DFT results

## In₃AlAs₄ [P4̄3m, No. 215]
r²SCAN + SOC results
Δ_SO: 0.32 eV
spin splitting ΔE_VB: 0.00 meV
spin-orbit-induced spin splitting in the conduction band: 0.00 meV

## In₂AlSb₃ [I4̄m2, No. 119]
r²SCAN + SOC results
Δ_SO: 0.70 eV
spin splitting ΔE_VB: 0.00 meV
coefficient α of the SOC-induced valence-band spin splitting: 0.07 eV Å
spin-orbit-induced spin splitting in the conduction band: 0.00 meV
k-linear conduction-band spin-splitting coefficient: 0.07 eV Å

## MgGa2Te4 [I-4]
r²SCAN + SOC results
Δ_SO: 0.83 eV
spin splitting ΔE_VB: 0.00 meV
coefficient α of the SOC-induced valence-band spin splitting: 0.12 eV Å
spin-orbit-induced spin splitting in the conduction band: 0.00 meV
k-linear conduction-band spin-splitting coefficient: 0.08 eV Å

## β-GaN
r²SCAN + SOC results
Δ_SO: 0.010 eV
spin splitting ΔE_VB: 0.00 meV
spin-orbit-induced spin splitting in the conduction band: 0.00 meV